We ran DFT (r2SCAN) on the (10-14) facet of Hf<sub>2</sub>W<sub>3</sub>Re (R-3m, rhombohedral) and found that its γ<sub>surf</sub> is 3.3 J/m2. When the (311) facet of KBaTaReO<sub>6</sub> (F-43m, cubic) is calculated with DFT (r2SCAN), the γ<sub>surf</sub> is 1.5 J/m2. When the (100) facet of InRhO<sub>3</sub> perovskite (thickness t = 5.4 Å) is calculated with DFT (r2SCAN), the γ<sub>surf</sub> is 1.7 J/m2. We ran r2SCAN+rVV10 on the (111) facet of Ca<sub>5</sub>Au<sub>2</sub> (C2/c, monoclinic) and found that its γ<sub>surf</sub> is 0.7 J/m2. When the (0001) surface of Ta2Cr3Si (P63/mmc) (no spin) is calculated with DFT (r2SCAN), the γ<sub>surf</sub> is 3.6 J/m2. We ran DFT (r2SCAN) on the (105) facet of NiPd<sub>2</sub>Pt<sub>2</sub> (I4/mmm, tetragonal) and found that its γ<sub>surf</sub> is 1.7 J/m2. When the (10-14) facet of PbSnTe<sub>2</sub> (R-3m, rhombohedral) is calculated with r2SCAN+rVV10, the γ<sub>surf</sub> is 0.3 J/m2. When the (112) surface of alpha-MgPd3 (I4/mmm) is calculated with DFT (r2SCAN), the γ<sub>surf</sub> is 1.6 J/m2. We ran DFT-PBEsol on the (110) facet of zinc-blende CoN (non-spin-polarized) and found that its γ<sub>surf</sub> is 1.4 J/m2. We ran DFT (r2SCAN) on the (010) facet of FeCoB (Fmmm, orthorhombic) and found that its γ<sub>surf</sub> is 2.8 J/m2. When the (100) surface of Ta2V2C3 (C2/m) (ending in half a plane of C over Ta) is calculated with DFT (r2SCAN), the γ<sub>surf</sub> is 3.2 J/m2. When the (013) facet of kukharenkoite-(La) (Ba<sub>2</sub>La(CO<sub>3</sub>)<sub>3</sub>F) (F-terminated, with 4 O beneath) is calculated with DFT (r2SCAN), the γ<sub>surf</sub> is 0.4 J/m2. We ran DFT (r2SCAN) on the (111) facet of Ca<sub>2</sub>ZrO<sub>4</sub> (Pbam, orthorhombic) and found that its γ<sub>surf</sub> is 1.2 J/m2. When the (011) facet of BaCu<sub>2</sub>O<sub>4</sub> (Fmmm, orthorhombic) is calculated with r2SCAN+rVV10, the γ<sub>surf</sub> is 0.7 J/m2. When the (001) facet of Pb<sub>3</sub>Tb<sub>14</sub>Se<sub>24</sub> (C2, monoclinic) is calculated with r2SCAN+rVV10, the γ<sub>surf</sub> is 0.6 J/m2. When the (110) facet of VCo<sub>3</sub>Pd<sub>2</sub> (Pmmm, orthorhombic) is calculated with DFT (r2SCAN), the γ<sub>surf</sub> is 1.8 J/m2. We ran DFT (r2SCAN) on the (10-11) surface of CaGa2As2 (R-3m) (ending in Ga over As) and found that its γ<sub>surf</sub> is 0.8 J/m2. When the (001) surface of C28H26O4N8S14 (P-1) is calculated with r2SCAN+rVV10, the γ<sub>surf</sub> is 0.2 J/m2. We ran DFT-PBEsol on the (001) facet of CrB-type TaB and found that its γ<sub>surf</sub> is 3.8 J/m2. When the (100) facet of Ba<sub>4</sub>AgAuO<sub>6</sub> (Cmcm, orthorhombic) (O-terminated, with O and 2 Ba beneath) is calculated with DFT (r2SCAN), the γ<sub>surf</sub> is 0.6 J/m2. When the (001) facet of K<sub>5</sub>Sb<sub>2</sub>P<sub>2</sub> (C2/m, monoclinic) is calculated with DFT (r2SCAN) (remark: perhaps lowered by a distortion), the γ<sub>surf</sub> is 0.2 J/m2. We ran DFT (r2SCAN) on the (1-10) facet of Zn<sub>12</sub>Ge<sub>5</sub>SiO<sub>24</sub> (P1, triclinic) and found that its γ<sub>surf</sub> is 1.1 J/m2. We ran DFT (r2SCAN) on the (110) facet of YbNi<sub>4</sub>Au (F-43m, cubic) (terminated by a half layer of Ni, with YbNi<sub>2</sub>Au beneath) and found that its γ<sub>surf</sub> is 1.8 J/m2. We ran DFT-PBEsol on the (100) facet of CuGaAl (P4/nmm, tetragonal) (thickness t = 10.2 Å) and found that its γ<sub>surf</sub> is 1.3 J/m2. We ran PBEsol+D3 on the (001) facet of BaMg<sub>2</sub>Au (Cmcm, orthorhombic) (thickness t = 16.8 Å) (remark: doubtful: it includes the strain energy of another functional's geometry) and found that its γ<sub>surf</sub> is 1.0 J/m2. When the (11-20) facet of Mg<sub>4</sub>Pd<sub>2</sub>GaAl (P-6m2, hexagonal) (thickness t = 6.6 Å) is calculated with hybrid DFT (HSE06) (remark: doubtful: it includes the strain energy of another functional's geometry), the γ<sub>surf</sub> is 1.1 J/m2. When the (105) facet of MgTi<sub>4</sub>N<sub>5</sub> (Immm, orthorhombic) is calculated with DFT (r2SCAN), the γ<sub>surf</sub> is 1.4 J/m2. When the (11-22) facet of BaBi<sub>2</sub>O<sub>6</sub> (P-31m, trigonal) is calculated with r2SCAN+rVV10, the γ<sub>surf</sub> is 0.9 J/m2. We ran DFT (r2SCAN) on the (100) surface of MgCd3Se4 (P-43m) and found that its γ<sub>surf</sub> is 0.5 J/m2. When the (01-1) facet of C<sub>11</sub>H<sub>15</sub>BF<sub>2</sub> (P-1, triclinic) is calculated with r2SCAN+rVV10, the γ<sub>surf</sub> is 0.1 J/m2. When the (021) facet of Hf<sub>22</sub>TaNbO<sub>24</sub>N<sub>16</sub> (Pm, monoclinic) is calculated with DFT (r2SCAN), the γ<sub>surf</sub> is 1.2 J/m2. We ran DFT (r2SCAN) on the (110) facet of FeAl (P4/mmm, tetragonal) and found that its γ<sub>surf</sub> is 1.8 J/m2.